Calculated properties

- VTaAl6 in P4/mmm, tetragonal: r2SCAN formation enthalpy -0.4 eV/atom
- Sr2IrSiSe6 in P-1: r2SCAN formation enthalpy -1.2 eV/atom
- Ga7N3Sb3As in P1, triclinic: PET-OMAD-S (machine-learned potential) formation enthalpy -0.1 eV/atom
- Nb14AlSn in P4/mmm: r2SCAN formation enthalpy -0.1 eV/atom
- SrMgPF in P4/nmm, tetragonal: r2SCAN formation enthalpy -2.3 eV/atom
- Zr2Pd4Pt3 in C2/m: r2SCAN formation enthalpy -0.8 eV/atom
- RuCu4 in R-3m: PBEsol formation enthalpy 0.1 eV/atom
- PtAu2O5 in P-1, triclinic: r2SCAN formation enthalpy -0.2 eV/atom
- Hf3ZrSb2As2 in P3m1, trigonal: r2SCAN formation enthalpy -1.0 eV/atom
- Sr2CuFeO6 in P4/mmm: r²SCAN+U formation enthalpy -1.9 eV/atom
- Ba3InSb2O9 in P-3m1, trigonal: PBEsol formation enthalpy -2.2 eV/atom
- HfZr2NiIr2Ga3 in Amm2: r2SCAN formation enthalpy -0.9 eV/atom
- Ag6TaNbS8 in P-4m2, tetragonal: PBEsol formation enthalpy -0.5 eV/atom
- Ca8Al2Bi in Immm, orthorhombic: r2SCAN formation enthalpy -0.3 eV/atom
- CaZnUO5 in C2/c, monoclinic: r2SCAN formation enthalpy -2.9 eV/atom
- Sc8AuGa2 in C2/m, monoclinic: r2SCAN formation enthalpy -0.4 eV/atom